DFT results

Within HSE06 with independent particles, Ba2AmHfO6 (P4/mmm, No. 123) is found to have a HSE06 high-frequency dielectric constant in the independent-particle approximation of 4.11 and a linear absorption coefficient at a wavelength of 193 nm from HSE06 hybrid-functional bands of 30.96 per μm.

Within HSE06, C on N's site in Sr2CaBN3 (P4/mmm) (site 2h at 0.5 0.5 0.34) is found to have an ε(−/0) − Ev of 0.00 eV and an Ec − ε(−/0) of 1.70 eV.

CdZn2STeSe (C2, No. 5) was studied in PET-OMAD-S (machine-learned potential), where its lowest zone-center optical phonon frequency (negative if imaginary) equals 45.92 cm⁻¹.

Within rev-vdW-DF2, AlSiTe (R-3m, No. 166) is found to have a formation energy from the elements of -0.26 eV per atom.

a film of RuSb2(101) on Rb2PtCl6(100) was studied in r²SCAN+rVV10, where its ideal work of separation equals 0.447 J m⁻², its minimum atom–atom distance between film and substrate equals 2.49 angstrom and its interfacial dipole equals 1.22 eV.

Within LDA, Cu2FeI4 (I-42m, No. 121) is found to have a formation energy from the elements of -0.42 eV per atom.

Within HSE06, Cd3HgTe4 (R3m) (at 0.5 GPa) is found to have a lowest zone-center optical phonon frequency (negative if imaginary) of 21.48 cm⁻¹.

Within r²SCAN, Ag3AsS4 (Pmn21, No. 31) is found to have an average LO phonon energy of 24 meV.

Within r²SCAN, Li2(SH)(SeH) (Pm) is found to have a convex hull distance ΔE_hull of 2 meV atom⁻¹, a cohesive energy of 3.02 eV per atom and a crystal density of 2.06 g/cm³.

Zr2TaNbGe2 (Immm) was studied in r²SCAN, where its reflectance (λ = 450 nm) equals 49 %, its reflectance (λ = 550 nm) equals 57 %, its reflectance (λ = 633 nm) equals 53 % and its reflectance (λ = 650 nm) equals 53 %.

The Cu interstitial in rock-salt RbH (Fm-3m, No. 225) was studied in HSE06, where its ε(−/0) − Ev equals 3.89 eV and its Ec − ε(−/0) equals 0.01 eV.

Within r²SCAN, Nb2Ni3Ru3 (Pmmm, No. 47) is found to have a color coordinate L* of 85, a redness (a*) of -1, a b* value of 1 and a metric chroma C*ab of 1.